DFT results

Er (space group P63/mmc), (10-11) surface, ending in Er over Er / DFT (r2SCAN) / average surface stress (fxx + fyy)/2 (positive in tension): 0.5 N/m
(20-1)-oriented Au4HfIn surface (space group C2/m, no. 12), top layer a half-occupied layer of Au2In, then HfAu2 / DFT (r2SCAN) / average surface stress (fxx + fyy)/2 (positive in tension): 1.6 N/m
(110)-oriented HfOTi2 surface (space group Cmmm, no. 65), top layer a half-occupied layer of O, then Ti / DFT (r2SCAN) / average surface stress (fxx + fyy)/2 (positive in tension): 1.2 N/m
LaCu2Ge2 (space group I4/mmm), (103) surface, ending in Cu over Ge / DFT (r2SCAN) / average surface stress (fxx + fyy)/2 (positive in tension): 0.4 N/m
ErCoSi (space group Pnma), (001) surface, ending in Er over Si / DFT (r2SCAN) / average surface stress (fxx + fyy)/2 (positive in tension): 2.4 N/m
(10-10)-oriented BaLi4 surface (space group P6_3/mmc, no. 194), top layer 2 Ba, then 4 Li / DFT (r2SCAN) / average surface stress (fxx + fyy)/2 (positive in tension): 0.1 N/m
HfTi3O8 (space group P-1), (01-1) surface, ending in TiO over half a plane of O and 2 O / DFT (r2SCAN) / average surface stress (fxx + fyy)/2 (positive in tension): 0.3 N/m
Zr2NiP (space group P21/m), (001) surface, ending in Zr over P / DFT (r2SCAN) / average surface stress (fxx + fyy)/2 (positive in tension): -1.0 N/m